Computed values

Crystal & Space group & System & Functional & Result \\
\hline
NiS$_2$O$_6$F$_2$ & No. 147 & at 300 K & r2SCAN+U+rVV10 & isochoric heat capacity 2.14 MJ/(m³ K) \\
NaFeMo$_2$O$_8$ (sodium iron double molybdate) & No. 15 & at 300 K & r2SCAN+U & isochoric heat capacity 2.12 MJ/(m³ K) \\
Pt(SO$_4$)$_2$ (platinum(IV) sulfate) & No. 12 & at 300 K & r2SCAN+rVV10 & isochoric heat capacity 2.03 MJ/(m³ K) \\
Ba2CaPd3O6 & Fmmm & at 300 K & r2SCAN & isochoric heat capacity 2.19 MJ/(m³ K); cubic forces at classical thermal displacements percent of harmonic 17 \\